Simulation summary

* AlSb(110) [F-43m] covered by Ti2AlN(10-10) [P63/mmc]: r2SCAN+rVV10 with HSE06 band edges (remark: this method failed a lab check: a barrier's change between two metals on one substrate) electron barrier 1.00 eV, hole barrier 0.55 eV
* LaRu2/SiGe(110): r2SCAN with HSE06 band edges (remark: this method failed its lab check) electron barrier 0.60 eV, hole barrier 0.44 eV
* HfRu/AlP(001): r2SCAN with HSE06 band edges (remark: this method failed its lab check) electron barrier 0.48 eV, hole barrier 1.78 eV
* BaI2(101) [Pnma] covered by VB(111) [Cmcm]: r2SCAN+rVV10 with HSE06 band edges (remark: this method failed a lab check: a barrier's change between two metals on one substrate) electron barrier 1.96 eV, hole barrier 1.93 eV
* ScSi on Si(111), with segregated Sb: r2SCAN with HSE06 band edges (remark: this method failed its lab check) electron barrier 0.39 eV, hole barrier 0.73 eV
* Hf/4H-SiC(000-1): r2SCAN with HSE06 band edges (remark: this method failed its lab check) electron barrier 0.50 eV, hole barrier 2.64 eV [observed: Hf on SiC (6H): Schottky barrier for electrons = 0.97 eV ((0001) face, n-type, Si-face, as-deposited contact)]
* V2B3/Ge(001): r2SCAN with HSE06 band edges (remark: this method failed its lab check) electron barrier 0.71 eV, hole barrier -0.05 eV
* WP2/AlGaN2(10-10): r2SCAN with HSE06 band edges (remark: this method failed its lab check) electron barrier 1.18 eV, hole barrier 3.01 eV
* Pm-3m MgAu(110) on P63/mmc Zr2N2S(0001): r2SCAN+rVV10 with HSE06 band edges (remark: this method failed a lab check: a barrier's change between two metals on one substrate) electron barrier -0.02 eV, hole barrier 1.45 eV
* Ag on GaAs(110): r2SCAN with HSE06 band edges (remark: this method failed a lab check: a barrier's change between two contacts on one III–V crystal; this method failed a lab check: a barrier's change between two nitrides or other such compounds on Si or Ge) electron barrier 0.73 eV, hole barrier 0.50 eV [observed: Ag on GaAs: Schottky barrier for electrons = 0.88 eV (n-type, HCl:H2O cleaned, as-deposited contact, current-voltage), Schottky barrier for holes = 0.63 eV (thick diode, I-V)]
* YRh2/α-Ga2O3(0001): r2SCAN with HSE06 band edges (remark: this method failed its lab check) electron barrier 0.36 eV, hole barrier 4.26 eV
* HfRh on Ge(001): r2SCAN with HSE06 band edges (remark: this method failed its lab check) electron barrier 0.45 eV, hole barrier 0.20 eV
* BeTe(100) [F-43m] covered by PaAs(100) [Fm-3m]: r2SCAN+rVV10 with HSE06 band edges (remark: this method failed a lab check: a barrier's change between two metals on one substrate) electron barrier 1.46 eV, hole barrier 0.924 eV
* amorphous Zr0.9Sn0.1O2 on 4H-SiC: r2SCAN with hybrid band edges (remark: a learned potential made the glass; this method failed a lab check: barrier for electrons) electron barrier 0.301 eV
* Fm-3m TbAs(100) on Immm Na2PtO2(010): r2SCAN+rVV10 with HSE06 band edges (remark: this method failed a lab check: a barrier's change between two metals on one substrate; 4f levels left out) electron barrier 1.47 eV, hole barrier 1.71 eV
* CdSe(0001)A [P63mc] covered by Sb(0001) [R-3m]: r2SCAN+rVV10 with HSE06 band edges (remark: this method failed a lab check: a barrier's change between two metals on one substrate) electron barrier 0.52 eV, hole barrier 0.93 eV
* Sn(100)/MoS2 monolayer: r2SCAN+rVV10 with HSE06 band edges (remark: this method failed a lab check: a barrier's change between two contacts, against spectra) electron barrier 0.430 eV, hole barrier 1.65 eV
* a-Hf0.8La0.2O1.38N0.35/4H-SiC interface: r2SCAN with hybrid band edges (remark: a learned potential made the glass; this method failed a lab check: barrier for electrons) electron barrier 0.334 eV
* SrS(100) [Fm-3m] covered by Ag(100) [Fm-3m]: r2SCAN+rVV10 with HSE06 band edges (remark: this method failed a lab check: a barrier's change between two metals on one substrate) electron barrier 1.07 eV, hole barrier 2.35 eV
* Ti3Rh5/6H-SiC(000-1): r2SCAN with HSE06 band edges (remark: this method failed its lab check) electron barrier 1.32 eV, hole barrier 1.59 eV
* monolayer ZrS3 on Pd(110): r2SCAN+rVV10 with HSE06 band edges (remark: the sheet didn't stay whole; this method failed a lab check: a barrier's change between two contacts, against spectra) electron barrier 0.492 eV, hole barrier 1.532 eV
* Mg/Ge(001): r2SCAN with HSE06 band edges electron barrier 0.41 eV, hole barrier 0.24 eV
* Hf2Ga/GaN(0001): r2SCAN with HSE06 band edges (remark: this method failed its lab check) electron barrier 1.45 eV, hole barrier 1.70 eV
* a-Al0.8Sn0.2O1.6/GaN interface: r2SCAN with hybrid band edges (remark: a learned potential made the glass; this method failed a lab check: barrier for electrons) electron barrier 0.823 eV
* GaN(110) [F-43m] covered by PdCoO2(01-12) [R-3m]: r2SCAN+rVV10 with HSE06 band edges (remark: this method failed a lab check: a barrier's change between two metals on one substrate) electron barrier 1.12 eV, hole barrier 1.88 eV
* Zr2Ag on BP(001): r2SCAN with HSE06 band edges (remark: this method failed its lab check) electron barrier 0.85 eV, hole barrier 1.09 eV
* Pmmn Ag3Sn(001) on Pna21 BeSiN2(100): r2SCAN+rVV10 with HSE06 band edges (remark: this method failed a lab check: a barrier's change between two metals on one substrate) electron barrier 3.53 eV, hole barrier 2.97 eV
* SrHBr(001) [P4/nmm] covered by Co(111) [Fm-3m]: r2SCAN+rVV10 with HSE06 band edges (remark: this method failed a lab check: a barrier's change between two metals on one substrate) electron barrier 1.78 eV, hole barrier 2.99 eV
* LaOs2 on CdS(0001): r2SCAN with HSE06 band edges (remark: this method failed its lab check) electron barrier -0.45 eV, hole barrier 2.62 eV
* NiAl(110) coating on LaAlO3(10−10) (rhombohedral perovskite type): r2SCAN+rVV10 with HSE06 band edges electron barrier 1.48 eV
* a-Er0.6Si0.4O1.7/Si interface: r2SCAN with hybrid band edges (remark: a learned potential made the glass; this method failed its lab check; 4f levels left out) electron barrier 2.147 eV, hole barrier 3.586 eV
* RuS2(100) [Pa-3] covered by NbRh3(100) [Pm-3m]: r2SCAN+rVV10 with HSE06 band edges (remark: this method failed a lab check: a barrier's change between two metals on one substrate) electron barrier 0.16 eV, hole barrier 1.59 eV